Calculated properties

Within HSE06, rock-salt LaSb in Fm-3m is found to have a unit cell volume of 279.0 Å³ and a number of atoms in the cell of 8.

LAO in Imma, #74 was studied in PET-OMAD-S (machine-learned potential), where its unit-cell volume equals 219.5 Å³, its number of formula units Z equals 4 and its volume per atom equals 10.98 Å³.

Cu₃In₅S₆Sb₂ in I4̄3m, #217 was studied in r2SCAN, where its volume of the conventional unit cell equals 1556 Å³ and its number of atoms in the cell equals 64.

K2MgGeSe2S2 in C2 was studied in PBEsol, where its cell volume V equals 396.4 Å³ and its number of atoms in the cell equals 16.

Hf2ZrSe6 in R-3 was studied in SevenNet-l3i5+D3(BJ) (machine-learned potential), where its volume of the unit cell (hexagonal axes, Z = 3) equals 663.5 Å³.

Within r2SCAN, CsN₄Nb₂Rb in F4̄3m, #216 is found to have a unit cell volume of 698.9 Å³ and a number of formula units Z of 4.

Within LDA, NbNiSi₃ in Cmmm, #65 is found to have a cell volume (Z = 4) of 278.7 Å³.

Within PET-OMat-S (machine-learned potential), calcite CaCO3 in R-3c is found to have a cell volume (hexagonal axes) of 381.3 Å³ and a number of atoms in the cell of 30.

HNa₃Se in Pm3̄m, #221 was studied in MS2, where its conventional cell volume (5 atoms) equals 90.34 Å³.

Within PBEsol, Mg₃Zr in P4/mmm, #123 is found to have a unit cell volume of 87.11 Å³, a number of formula units Z of 1 and a volume per atom of 21.78 Å³.

Within PBEsol, LuYTa2O8 in P2 is found to have a cell volume V of 142.9 Å³, a number of formula units Z of 1 and a volume per atom of 11.91 Å³.

Al₂As₃Na₂ in P2₁/c, #14 was studied in r2SCAN, where its conventional cell volume equals 1273 Å³, its number of atoms in the cell equals 56 and its volume per atom equals 22.72 Å³.

Within OFR2, Nb₂W₅ in R3̄m, #166 is found to have a volume of the unit cell (hexagonal axes, 21 atoms) of 339.9 Å³.

lanthanum dioxymonocyanamide in Fmm2, #42 was studied in r2SCAN, where its volume of the unit cell equals 437.1 Å³ and its number of formula units Z equals 4.

Within HISS, Cd4SSe2Te in P2/m is found to have a volume of the unit cell of 186.8 Å³ and a number of atoms in the cell of 8.

CHf₂N₃Zr₂ in P4mm, #99 was studied in HSE06, where its volume of the conventional unit cell (8 atoms) equals 95.95 Å³ and its volume per atom equals 11.99 Å³.

AlBi₂In in I4̄2d, #122 was studied in r2SCAN+rVV10, where its unit cell volume equals 554.9 Å³ and its number of atoms in the cell equals 16.

AlN₂Sc in P4/mmm, #123 was studied in r2SCAN, where its unit cell volume equals 40.04 Å³, its number of formula units Z equals 1 and its volume per atom equals 10.01 Å³.

Within MACE-MPA-0 (machine-learned potential), YGa2AlP4 in Pm is found to have a unit-cell volume (8 atoms) of 184.8 Å³.

LiRbSe in P4/nmm, #129 was studied in r2SCAN+rVV10, where its unit cell volume equals 155.8 Å³ and its number of atoms in the cell equals 6.

Within PBEsol, BaLi₂Y in P4/mmm, #123 is found to have a volume of the unit cell of 124.7 Å³ and a number of atoms in the cell of 4.

Ge₄Mo₃U₂ in P2₁/c, #14 was studied in r2SCAN, where its volume of the unit cell equals 323.8 Å³, its number of atoms in the cell equals 18 and its volume per atom equals 17.99 Å³.

Pb₄SSe₃ in R3̄m, #166 was studied in PBEsol, where its unit cell volume (hexagonal axes, 24 atoms) equals 664.9 Å³.

Within r2SCAN+U+rVV10, FeH₁₀O₁₆P₄ in P1̄, #2 is found to have a unit cell volume (31 atoms) of 292.9 Å³.

Within PBEsol, Cd₃PbS₃Se in Cm, #8 is found to have a unit cell volume (16 atoms) of 436.7 Å³.

ClCs₂NO₃ in Pnma, #62 was studied in r2SCAN+rVV10, where its unit-cell volume (28 atoms) equals 658.3 Å³ and its volume per atom equals 23.51 Å³.

Within PBEsol, NaIn2LaP2 in P-3m1 is found to have a conventional cell volume of 132.9 Å³ and a number of formula units Z of 1.

HfMn₂Ru₂Ti₂Zr in P4̄m2, #115 was studied in r2SCAN (remark: doubtful), where its cell volume V equals 123.3 Å³ and its number of formula units Z equals 1.

Within LDA, As₂GaIn in Cm, #8 is found to have a unit-cell volume (16 atoms) of 397.0 Å³.

Within PBEsol, As₂CuIn₄LiS₄ in Pmn2₁, #31 is found to have a cell volume (24 atoms) of 567.0 Å³.

Within r2SCAN+rVV10, chalcopyrite zinc silicon arsenide is found to have a cell volume of 339.8 Å³ and a number of formula units Z of 4.

MnNi₂O₉Sr₃ in P3̄m1, #164 was studied in PBEsol (remark: doubtful), where its unit cell volume (15 atoms) equals 160.5 Å³ and its volume per atom equals 10.70 Å³.